[r2SCAN with HSE06 band edges] SrZn2As2 [P-3m1], O on As's site, in the growth that favours it most: formation energy at the VBM for charge state +1 = 1.25 eV, formation energy at the VBM for charge state 0 = 2.20 eV, formation energy at the VBM for charge state -1 = 2.23 eV, formation energy at the VBM for charge state -2 = 3.20 eV, formation energy at the VBM for charge state -3 = 4.38 eV
[HSE06] RaSiO3 [R-3m]: calculated bandgap energy = 4.62 eV
[r2SCAN+rVV10] Cs2PdBr4 [P4/mmm]: ΔE_hull = 21 meV/atom, cohesive energy = 3.07 eV atom⁻¹, theoretical density = 4.03 g/cm3
[HSE06] Rb2RuO4(010) surface [Pnma], terminated by O over Rb2RuO2, from the bulk band edges: E_vac − E_VBM = 5.57 eV
[r2SCAN] ZrPd12Al3 [P4/mmm]: Re(ε) at 633 nm = 3.5, ε_2 at 633 nm = 37
[vdW-DF-C09] Ca2YCu2 [P4/mbm], manganese on the copper site (Mn_Cu), 1 out of 12 (remark: doubtful): total spin magnetic moment of the cell = 3.309 μB
[r2SCAN+rVV10] Tl4Nb2O7 [P-3m1]: ΔE_hull = 47 meV/atom, cohesive energy = 5.22 eV atom⁻¹, theoretical density = 7.22 g/cm3, spin-orbit-corrected formation energy per atom = -1.875 eV atom⁻¹
[r2SCAN] TaVIr6Al4 [I4/mmm], uniaxially strained by +2.4% along [001]: V/N = 14.0 Å^3/atom
[r2SCAN+rVV10] InSb2Te4 [Cmcm]: imaginary dielectric function ε_2 (interband only) at 0.5 eV = 41, imaginary dielectric function ε_2 (interband only) at 0.75 eV = 45, imaginary dielectric function ε_2 (interband only) at 1 eV = 40, imaginary dielectric function ε_2 (interband only) at 1.25 eV = 41, imaginary dielectric function ε_2 (interband only) at 1.5 eV = 38, imaginary dielectric function ε_2 (interband only) at 2 eV = 37
[r2SCAN+rVV10] Sr2ZnBiP [P2_1/m]: ΔE_hull = 3 meV/atom, cohesive energy = 3.32 eV atom⁻¹, theoretical density = 5.22 g/cm3, spin-orbit-corrected formation energy per atom = -0.977 eV atom⁻¹
[r2SCAN] Pb2Cu2Cr2TeS5 [Pm] (remark: doubtful: two programs disagree under PBEsol): lattice parameter c = 8.525 Å
[r2SCAN] Cu3Ag [P4/nmm]: V/N = 12.9 Å^3/atom
[r2SCAN] Ba5Ge2N6 [C2/c]: elastic constant C11 = 122 GPa, elastic constant C12 = 50.2 GPa, elastic constant C13 = 52.0 GPa, elastic constant C22 = 74.1 GPa, elastic constant C23 = 62.0 GPa, elastic constant C33 = 116 GPa
[r2SCAN] α-Hf2O(PO4)2, at a temperature of 300 K: frequency at 50% cumulative lattice thermal conductivity for 100 nm grains = 72 cm^-1, frequency at 90% cumulative lattice thermal conductivity for 100 nm grains = 176 cm^-1
[r2SCAN+rVV10] Rb2HgNpBr6 [R-3]: ΔE_hull = 113 meV/atom, cohesive energy = 3.22 eV atom⁻¹, theoretical density = 4.81 g/cm3, spin-orbit-corrected formation energy per atom = -1.589 eV atom⁻¹
[r2SCAN] Sr3In2Sn4 [C2/m]: E_form = -0.56 eV atom⁻¹
[r2SCAN] Pd14Te [P-1]: net spin moment μ_S from a spin-orbit calculation = 2.97 μB per formula unit
[EAM (force field)] AgAu [Pmma]: lowest optical phonon frequency at Γ (imaginary shown as negative) = 50.96 cm^-1
[r2SCAN shifted to the HSE06 gap] K3YU2O9 [P-3m1]: n_⊥c (λ = 589 nm) = 2.03, index of refraction along c at a wavelength of 589 nm = 2.04
[HSE06] Na3TcF8 [Pm-3m]: calculated minimum direct band gap = 4.24 eV
[r2SCAN+rVV10] C14H8N2O2 [P2_1/c]: electron effective mass = 5.00 m_0
[r2SCAN with HSE06 band edges] CaF2 [Pnma], interstitial F: zero-phonon line for electron capture in charge state 0 = 7.38 eV, d_FC (electron capture, initial charge state 0) = 2.80 eV, average phonon energy for electron capture in charge state 0 = 64 meV, Huang–Rhys factor (lower bound) for electron capture in the 0 charge state = 43.5, classical nonradiative multiphonon (NMP) barrier for electron capture in charge state 0 = 1.87 eV, luminescence band maximum for radiative capture of an electron by the defect with charge 0 = 4.58 eV
[r2SCAN] TiNbPd4 [Pmmm]: average Bader volume of Ti = 10.0 Å3, average Bader volume of Nb = 13.3 Å3, average Bader volume of Pd = 17.2 Å3
[r2SCAN] Ni2S3 [R-3]: n(Ni 3d) per atom summed over filled states = 8.5, DOS-weighted average of E − E_F over occupied Ni 3d states = -2.89 eV, n(S 3p) per atom summed over filled states = 4.5, DOS-weighted average of E − E_F over occupied S 3p states = -4.02 eV